First-principles data

| crystal | space group | functional | result |
|---|---|---|---|
| ScCo2C | P6222 | r2SCAN | shear modulus 67.2 GPa; Young modulus 180 GPa; negative ratio of transverse to axial strain 0.34; volumetric mass density 6.39 g/cm3; modulus of hydrostatic compression 188 GPa; universal elastic anisotropy index 0.74 |
| La15Y4Sc | P4/mmm | r2SCAN | shear modulus 19.5 GPa; Young modulus 46.6 GPa; negative ratio of transverse to axial strain 0.20; volumetric mass density 5.61 g/cm3; modulus of hydrostatic compression 25.7 GPa; universal elastic anisotropy index 0.68 |
| YSc2In3Se6 | C2/m | r2SCAN+rVV10 | shear modulus 26.9 GPa; Young modulus 67.5 GPa; negative ratio of transverse to axial strain 0.25; volumetric mass density 5.31 g/cm3; modulus of hydrostatic compression 45.9 GPa; universal elastic anisotropy index 0.70 |
| AuAs2 | C2/c | r2SCAN | shear modulus 23 GPa; Young modulus 61 GPa |
| Nb4O5 | P42/nmc | PBEsol | shear modulus 119 GPa; Young modulus 308 GPa |
| La4MgSi3O13 | P63 | r2SCAN | shear modulus 53.5 GPa; Young modulus 141 GPa; negative ratio of transverse to axial strain 0.31; volumetric mass density 5.23 g/cm3; modulus of hydrostatic compression 126 GPa; universal elastic anisotropy index 0.19 |
| MnSb2Se4 | C2/m | r2SCAN+rVV10 | shear modulus 12.8 GPa; Young modulus 33.5 GPa; negative ratio of transverse to axial strain 0.31; volumetric mass density 5.58 g/cm3; modulus of hydrostatic compression 25.2 GPa; universal elastic anisotropy index 6.2 |
| Mg3In7 | C2/m | r2SCAN | shear modulus 10.4 GPa; Young modulus 29.1 GPa; negative ratio of transverse to axial strain 0.39; volumetric mass density 6.07 g/cm3; modulus of hydrostatic compression 45.5 GPa; universal elastic anisotropy index 0.09 |
| Co2Ni9Zn | P4/mmm | r2SCAN | shear modulus 96.2 GPa; Young modulus 250 GPa; negative ratio of transverse to axial strain 0.30; volumetric mass density 9.17 g/cm3; modulus of hydrostatic compression 208 GPa; universal elastic anisotropy index 1.2 |
| ScZr2Ru3 | P4/mmm | r2SCAN | shear modulus 85.7 GPa; Young modulus 222 GPa; negative ratio of transverse to axial strain 0.29; volumetric mass density 8.63 g/cm3; modulus of hydrostatic compression 179 GPa; universal elastic anisotropy index 0.50 |
| V3Mn4Si | R-3m | r2SCAN | shear modulus 90.1 GPa; Young modulus 214 GPa; negative ratio of transverse to axial strain 0.19; volumetric mass density 6.33 g/cm3; modulus of hydrostatic compression 115 GPa; universal elastic anisotropy index 0.49 |
| Sc4Co2Au | R-3m | r2SCAN | shear modulus 40.3 GPa; Young modulus 104 GPa; negative ratio of transverse to axial strain 0.29; volumetric mass density 6.42 g/cm3; modulus of hydrostatic compression 82.9 GPa; universal elastic anisotropy index 0.77 |